Formula; Space group; Case; Functional; Remark; Result
MgCu2SiSeTe3; Cm, no. 8; under biaxial strain of +2.25% in the (001) plane, other dimensions fixed; GGA-PBEsol; -; softest optical mode frequency at q = 0 (negative if unstable) 50.15 cm⁻¹
TiW2Rh9; P4/mmm, no. 123; -; r²SCAN; -; "electronic density of states N(EF) with SO coupling 0.49 per eV per atom; atomization energy per atom with SOC 6.00 eV/atom"
MoO2(100) [P42/mnm]/BaTe2(112) [I4/mcm]; -; -; r²SCAN+rVV10 with HSE06 band edges; this method failed a lab check: a barrier's change between two metals on one substrate; "n-type Schottky barrier 0.962 eV; p-type Schottky barrier 0.117 eV"
CsLa(SO4)2; P21/c; (10-1) surface, ending in Cs (out of CsLaO) over O, O, O, S, LaO (out of CsLaO) and 2 O, from the bulk band edges; HSE; -; surface EA -0.28 eV
Hf2Zn3In; Fmmm, no. 69; -; r²SCAN; -; "minimum Zn–Zn interatomic distance 2.46 Å; closest Zn–In contact distance 2.62 Å; closest Hf–Zn contact distance 2.91 Å; closest Hf–In contact distance 3.01 Å"
CsRb2Br3; Immm, no. 71; -; r²SCAN+rVV10; -; "electron DOS effective mass 0.38 mₑ; effective density of states in the conduction band at 300 K 5.9e+18 per cm³; E_CB2 − E_CB1 1.43 eV; hole effective mass mh* 3.1 mₑ; valence band DOS mass 8.9 mₑ; VB effective density of states at 300 K 6.7e+20 per cm³"
CuIn2BiSe2; I-4m2; -; SOGGA; without LO-TO splitting; maximum zone-center phonon frequency (no LO-TO splitting) 194 cm⁻¹
ytterbium oxybromide (YbOBr); P4/nmm, no. 129; -; r²SCAN+rVV10; without LO-TO splitting; maximum zone-center phonon frequency (no LO-TO splitting) 553 cm⁻¹
Zr5Sb3; Pnma, no. 62; -; r²SCAN; -; "elastic stiffness constant C44 35.1 GPa; elastic stiffness constant C55 55.9 GPa; elastic stiffness constant C66 54.9 GPa"
Rb6PtGe2O2S6; P-1; -; HSE; -; theoretical VBM–CBM gap 3.22 eV
MgGaVO4; P4122, no. 91; -; r²SCAN+U; -; "rms displacement of Mg along c at 298 K 0.069 Å; root-mean-square displacement of magnesium perpendicular to the c axis at 298 K 0.065 Å; rms displacement of Ga along c at 298 K 0.059 Å; root-mean-square displacement of gallium perpendicular to the c axis at 298 K 0.058 Å; rms displacement of V along c at 298 K 0.056 Å; root-mean-square displacement of vanadium perpendicular to the c axis at 298 K 0.057 Å"
BaPtZn; P63/mmc, no. 194; -; PET-OMat-S (machine-learned potential); -; "elastic stiffness constant C44 19.34 GPa; Poisson's ratio νH in the Hill approximation 0.360; vL (polycrystal) 2.936 km/s; transverse elastic wave velocity in the polycrystal 1.372 km/s; Debye temperature from elastic constants 153.4 K"